- tetragonal FrAuCl3 in I4/mmm, Te at the Cl position (site 1 of 2), 1 out of 24: HSE06 (remark: doubtful: the cells may be in different spin or electronic states, so their differences needn't come from the stated change) calculated max. energy gap near E_F 0.785 eV, calculated energy of the lowest unoccupied state relative to the highest occupied state 0.000 eV, largest single-site spin moment (m_max) 0.733 μB
- orthorhombic Ca2Pt6GeAs in Pmmn: r2SCAN principal component of the electric field gradient at the calcium site 0.59 ×10²¹ V/m², asymmetry parameter of the electric field gradient at Ca 0.69, unsigned quadrupole coupling constant (QCC) of Ca 0.585 MHz, highest ν_NQR(Ca) 0.119 MHz, principal component of the electric field gradient at the germanium site -7.57 ×10²¹ V/m², asymmetry parameter of the electric field gradient at Ge 0.09
- hexagonal Ca10Pt7Ge3 in P63/mcm: r2SCAN bulk modulus B 73 GPa
- ScTaCo2Sb2 in Pmn21: r2SCAN Sc 3d electron count per atom (filled states) 2.0, centre of gravity of the occupied Sc 3d states with respect to the top of the valence band -1.83 eV, Ta 5d electron count per atom (filled states) 4.0, centre of gravity of the occupied Ta 5d states with respect to the top of the valence band -2.48 eV, Co 3d electron count per atom (filled states) 8.1, centre of gravity of the occupied Co 3d states with respect to the top of the valence band -1.54 eV